HSE06+BSE gives orthorhombic Li₂PtO₂ [Immm] a lowest dipole-allowed exciton energy of 3.563 eV.